First-principles data

silicon carbide (SiC) [P-6m2], (11-20) face, d_slab = 6.2 Å / PBEsol / surface electron affinity: 4.42 eV [measured: SiC (phase not stated): surface electron affinity = 4 eV]
zircon (ZrSiO4), (110) face, d_slab = 9.4 Å / PBE / surface electron affinity: 3.50 eV
galena (PbS) [Fm-3m], (001) surface, 9.0 Å film / PBE / surface electron affinity: 3.50 eV [measured: PbS (Fm-3m): surface electron affinity = 4.6 eV (300 K)]
low quartz (silica), (0001) face, d_slab = 9.1 Å / PBE / surface electron affinity: 4.56 eV [measured: SiO2 (amorphous): surface electron affinity = 0.9 eV (298 K)]
HfSnS4, (110) film, about 8 Å thick ({100} on the underlying cubic axes), with Te for the outermost S / LDA / electron affinity: 5.55 eV
GeSiO4 [P-42_1m], (100) face, d_slab = 4.3 Å / revPBE+D3(BJ) / surface electron affinity: 5.20 eV
rock-salt potassium fluoride, (001) face, d_slab = 5.4 Å / PBE / surface electron affinity: 0.90 eV
rhombohedral BiAlO3 [R3c], (11-20) surface, 8.1 Å film / HSE06@PBE / surface electron affinity: 2.20 eV